ordered In0.25Al0.75Sb0.25As0.75 (P3m1, #156) was studied in DFT-HSE06, where its electron effective mass m* equals 0.12 m_0.